DFT results

Calculations on LiGaO2 (Pna21) with SevenNet-0 (machine-learned potential) yield a unit cell volume (16 atoms) of 179.8 Å³.
With HSE12s, we obtain for trigonal Tl3Pd2 (P-3m1, trigonal) a unit cell volume of 110.7 Å³ and a number of atoms in the cell of 5.
With LDA, we obtain for WN (P63mc) a unit cell volume (Z = 2) of 45.40 Å³.
Calculations on Th2Zn17 (R-3m) with GGA-PBEsol yield a unit cell volume (hexagonal axes) of 891.2 Å³ and a number of formula units Z of 3.
With MACE-MPA-0 (machine-learned potential), we obtain for orthorhombic Co2CuGe2 (Pmma, orthorhombic) a unit cell volume (10 atoms) of 128.7 Å³.
With GGA-PBEsol, we obtain for tetragonal Al3Re2Si (P4mm, tetragonal) a unit cell volume (Z = 1) of 83.04 Å³.
With MACE-MPA-0 (machine-learned potential), we obtain for monoclinic SnTiCaO5 (C2/c, monoclinic) (remark: doubtful: it relaxed to a cell whose proportions differ from the given one's by over 8%) a unit cell volume of 465.1 Å³ and a number of formula units Z of 4.
Calculations on triclinic ReTe2 (P-1, triclinic) with r2SCAN+rVV10 yield a unit cell volume of 309.5 Å³, a number of formula units Z of 4 and a volume per atom of 25.79 Å³.